Calculated properties

At the DFT (r2SCAN) level, Sr6GaAl2 in Immm shows a ħω_p of 1.76 eV, a Fermi-surface rms average of vF of 2.47 ×10⁵ m/s, a resistivity–mean free path product (ρλ) of 45.5 ×10⁻¹⁶ Ω m², an ωp,min of 1.05 eV, a plasma frequency along the direction where it is highest of 2.18 eV and a resistivity scaling figure of merit ρλ for the best axis of 35.2 ×10⁻¹⁶ Ω m².
At the DFT (r2SCAN) level, CdAsP in I212121 (remark: signs depend on the cell's orientation) shows a SHG coefficient d14 of -4.95 pm/V.